Ti4TaNb3 [P4/mmm, No. 123] by PBEsol => volume 16.8 Å³ per atom